BLYP gives MgVRh<sub>2</sub> in No. 225 (remark: other calculations of this phase find no net moment) a magnetic moment per formula unit of 0.89 μB.
r²SCAN predicts that Mn<sub>2</sub>FeGa<sub>2</sub>Al in No. 65 has a magnetic moment per formula unit of 0.00 μB.
r²SCAN predicts that VRuCuZn in No. 216 (remark: another spin order may be lower) has a magnetic moment per formula unit of 1.13 μB.
r2SCAN0 predicts that Bi2Al4O9 in Pbam has a magnetic moment per formula unit of 0.00 μB.
r²SCAN gives LiAg<sub>2</sub>VO<sub>4</sub> in No. 43 a magnetic moment per formula unit of 0.00 μB.
HSE predicts that MgAl<sub>2</sub>O<sub>4</sub> spinel has a magnetic moment per formula unit of 0.00 μB.
r²SCAN predicts that ScHfOs2 in Fm-3m has a magnetic moment per formula unit of 0.00 μB.
r2SCAN+D4 predicts that S<sub>2</sub>Br<sub>2</sub> in No. 41 has a magnetic moment per formula unit of 0.00 μB.